Computed values

| compound | space group | theory | result |
|---|---|---|---|
| rhombohedral PaOBr$_2$ | R3m, rhombohedral | r2SCAN+rVV10 | magnitude of the spin contribution to the protactinium magnetic moment in the presence of SOC 0.58 μB; total spin moment M$_{spin}$ with spin–orbit coupling (SOC) 0.94 μB per formula unit |
| InTe2Se | P21/m | r2SCAN+rVV10 | net spin moment 0.0 μ_B/atom |
| tetragonal SrLa$_2$AlO | P4/mmm, tetragonal | r2SCAN+D4 | average volume per atom 26 Å³/atom |
| tetragonal Tl$_4$Ca$_3$Cl$_{10}$ | I4/mmm, tetragonal | r2SCAN+rVV10 | mean net atomic charge of Tl from Bader analysis 0.80 e; mean net atomic charge of Ca from Bader analysis 1.57 e; mean net atomic charge of Cl from Bader analysis -0.79 e |